r2SCAN gives a-HfO₂ covered by Hf₃Mo (remark: a learned potential made the glass) a metal work function after separation from the dielectric of 3.58 eV and a work of adhesion Wad for rigid separation of 3.58 J/m².
r2SCAN predicts that a-HfSiO₄ covered by crystalline Nb₃ZrC₄, interfacial oxygen 7 nm⁻² (remark: a learned potential made the glass) has a metal work function after separation from the dielectric of 5.017 eV.
r2SCAN gives crystalline PdRu on amorphous HfO2 (remark: a learned potential made the glass) a metal work function after separation from the dielectric of 5.060 eV and a work of adhesion Wad for rigid separation of 1.173 J/m².
r2SCAN predicts that a-HfO₂ covered by crystalline WZrN₂ (remark: a learned potential made the glass) has a metal work function after separation from the dielectric of 4.136 eV and a work of adhesion Wad for rigid separation of 1.544 J/m².
r2SCAN predicts that a-ZrO₂ covered by crystalline ZrC, interfacial oxygen 7 nm⁻² (remark: a learned potential made the glass) has a metal work function after separation from the dielectric of 5.072 eV.
r2SCAN predicts that a-ZrO₂ covered by W₃Ir (remark: a learned potential made the glass) has a metal work function after separation from the dielectric of 4.389 eV and a work of adhesion Wad for rigid separation of 3.419 J/m².
r2SCAN gives a-HfO₂ covered by Be₃Ti (remark: a learned potential made the glass) a metal work function after separation from the dielectric of 3.88 eV and a work of adhesion Wad for rigid separation of 3.35 J/m².
r2SCAN gives a-ZrO₂ covered by crystalline HfMg, interfacial oxygen 2 nm⁻² (remark: a learned potential made the glass) a metal work function after separation from the dielectric of 3.750 eV and a work of adhesion Wad for rigid separation of 3.594 J/m².
r2SCAN predicts that a-HfO₂ covered by largely disordered HfLu, interfacial oxygen 7 nm⁻² (remark: a learned potential made the glass) has a metal work function after separation from the dielectric of 3.237 eV.
r2SCAN gives a-ZrO₂ covered by crystalline Mo₃Zr (remark: a learned potential made the glass) a metal work function after separation from the dielectric of 4.021 eV and a work of adhesion Wad for rigid separation of 3.460 J/m².
r2SCAN predicts that a-HfSiO₄ covered by crystalline Hf, interfacial oxygen 7 nm⁻² (remark: a learned potential made the glass) has a metal work function after separation from the dielectric of 3.848 eV and a work of adhesion Wad for rigid separation of 1.988 J/m².
r2SCAN predicts that a-HfO₂ covered by crystalline OsTc, interfacial oxygen 7 nm⁻² (remark: a learned potential made the glass) has a metal work function after separation from the dielectric of 5.945 eV and a work of adhesion Wad for rigid separation of 1.465 J/m².
r2SCAN predicts that crystalline Ta3ZrN4 on amorphous HfO2 with 2 O/nm² between them (remark: a learned potential made the glass) has a metal work function after separation from the dielectric of 5.623 eV and a work of adhesion Wad for rigid separation of 1.945 J/m².
r2SCAN predicts that a-ZrO₂ covered by Nb₃In (remark: a learned potential made the glass) has a metal work function after separation from the dielectric of 3.997 eV and a work of adhesion Wad for rigid separation of 1.819 J/m².
r2SCAN gives largely disordered HfIr on amorphous Al2O3 with 7 O/nm² between them (remark: a learned potential made the glass) a metal work function after separation from the dielectric of 4.535 eV.
r2SCAN predicts that a-Al₂O₃ covered by largely disordered Hf₃Au, interfacial oxygen 2 nm⁻² (remark: a learned potential made the glass) has a metal work function after separation from the dielectric of 3.862 eV and a work of adhesion Wad for rigid separation of 3.759 J/m².
r2SCAN gives a-ZrO₂ covered by CdMo (remark: a learned potential made the glass) a metal work function after separation from the dielectric of 3.843 eV and a work of adhesion Wad for rigid separation of 0.788 J/m².
r2SCAN predicts that a-Al₂O₃ covered by Nb₃Pd (remark: a learned potential made the glass) has a metal work function after separation from the dielectric of 3.991 eV and a work of adhesion Wad for rigid separation of 2.235 J/m².
r2SCAN gives a-ZrO₂ covered by Al₃Hf (remark: a learned potential made the glass) a metal work function after separation from the dielectric of 4.033 eV and a work of adhesion Wad for rigid separation of 2.224 J/m².